crystal	space group	case	method	remark	result	lab value
rhombohedral MgPd2In4	R-3m, No. 166	-	r2SCAN	-	E_above_hull 67 meV atom⁻¹; cohesive energy (E_coh) 3.18 eV/atom; density of states at the Fermi level 0.40 per eV per atom; bare Sommerfeld coefficient 6.58 mJ/(mol K²); calculated density 7.26 g cm⁻³	-
cubic Mo6CuGe	Pm-3, No. 200	element: Ge	a learned potential, harmonic, at constant volume, without any electrons' part, on a structure that the potential relaxed and DFT didn't	-	harmonic phonon heat capacity at 298 K calculated with a machine-learned potential 184.8 J/(mol K)	-
rhombohedral VS2	R-3m, No. 166	-	PBEsol+DMFT	not the ground state	Sommerfeld coefficient γ 9.642 mJ/(mol K²)	-
rhombohedral MoS2	-	-	r2SCAN+rVV10	-	C_V at 50 K 6.9 J/(mol K); C_V at 100 K 24.0 J/(mol K); C_V at 200 K 51.3 J/(mol K); C_V at 298 K 62.4 J/(mol K); C_V at 600 K 71.4 J/(mol K); C_V at 1000 K 73.5 J/(mol K)	MoS2 (molybdenite, P63/mmc): heat capacity 63.55 J/(mol K) (298 K)
VWCr2	Fm-3m	-	r2SCAN	-	lowest optical-branch frequency at the BZ center (negative for an imaginary mode) 235.4 cm⁻¹; directionally averaged linear coefficient of thermal expansion (CTE) at 300 K 5.614 ppm/K; average Grüneisen parameter at 300 K 1.584; isobaric heat capacity at 300 K 91.00 J/(mol K); entropy (298.15 K) 97.44 J/(mol K)	-
tetragonal BaZrO3	I4/mcm, No. 140	-	r2SCAN	-	C_V at 50 K 24.5 J/(mol K); C_V at 100 K 55.5 J/(mol K); C_V at 200 K 89.0 J/(mol K); C_V at 298 K 104.0 J/(mol K); C_V at 600 K 118.5 J/(mol K); C_V at 1000 K 122.5 J/(mol K)	BaZrO3 (Pm-3m): heat capacity 24.31 cal/(mol K) (298 K)
monoclinic Sc6Bi3Sb2Te	C2/m, No. 12	-	r2SCAN+rVV10	-	E_above_hull 12 meV atom⁻¹; cohesive energy (E_coh) 4.46 eV/atom; density of states at the Fermi level 0.25 per eV per atom; bare Sommerfeld coefficient 7.1 mJ/(mol K²); calculated density 6.76 g cm⁻³; energy of formation including the spin-orbit interaction -1.029 eV/atom	-
Pd3Ag	Cmmm	-	r2SCAN	-	E_above_hull 5 meV atom⁻¹; cohesive energy (E_coh) 3.83 eV/atom; density of states at the Fermi level 0.98 per eV per atom; bare Sommerfeld coefficient 9.24 mJ/(mol K²); calculated density 11.48 g cm⁻³	-
Y2Pd4Pt2B	P4/mmm	-	r2SCAN	-	E_above_hull 56 meV atom⁻¹; cohesive energy (E_coh) 5.59 eV/atom; density of states at the Fermi level 0.32 per eV per atom; bare Sommerfeld coefficient 6.75 mJ/(mol K²); calculated density 11.34 g cm⁻³; energy of formation including the spin-orbit interaction -0.880 eV/atom	-
Co3Pd5	Cmmm	-	r2SCAN	-	E_above_hull 46 meV atom⁻¹; cohesive energy (E_coh) 4.31 eV/atom; density of states at the Fermi level 0.65 per eV per atom; bare Sommerfeld coefficient 12.32 mJ/(mol K²); calculated density 10.72 g cm⁻³	-
tetragonal Ba2RhPd3As4	P-4m2, No. 115	-	r2SCAN	-	E_above_hull 58 meV atom⁻¹; cohesive energy (E_coh) 4.14 eV/atom; density of states at the Fermi level 0.57 per eV per atom; bare Sommerfeld coefficient 13.4 mJ/(mol K²); calculated density 7.88 g cm⁻³	-
Sc4TiAs5	-	(100) film, around 8 Å thick, {310} surface in the parent cubic setting	PBEsol+DMFT	-	Sommerfeld coefficient γ 9.38 mJ/(mol K²)	-
hexagonal LaAuSb	P63/mmc, No. 194	-	r2SCAN+rVV10	-	C_V at 50 K 40.8 J/(mol K); C_V at 100 K 62.4 J/(mol K); C_V at 200 K 71.4 J/(mol K); C_V at 298 K 73.2 J/(mol K); C_V at 600 K 74.4 J/(mol K); C_V at 1000 K 74.7 J/(mol K)	-
trigonal Cr2TaO6	P-31m, No. 162	-	r2SCAN+U	-	E_above_hull 50 meV atom⁻¹; density of states at the Fermi level 0.50 per eV per atom; bare Sommerfeld coefficient 10.62 mJ/(mol K²); calculated density 6.95 g cm⁻³; energy of formation including the spin-orbit interaction -2.557 eV/atom	-
Sr4TeS3	R-3m	-	r2SCAN+rVV10	-	C_V at 50 K 68.0 J/(mol K); C_V at 100 K 139.2 J/(mol K); C_V at 200 K 180.8 J/(mol K); C_V at 298 K 190.4 J/(mol K); C_V at 600 K 197.6 J/(mol K); C_V at 1000 K 198.4 J/(mol K)	-
rhombohedral Mg3Ga2S6	R-3m, No. 166	-	r2SCAN+rVV10, harmonic, at constant volume	-	r²SCAN-calculated harmonic lattice heat capacity C_v at 298 K 244 J/(mol K)	-